Ba12RhAu5 [C2/m, No. 12] | r2SCAN+rVV10 | states at the Fermi level: 0.76 per eV per atom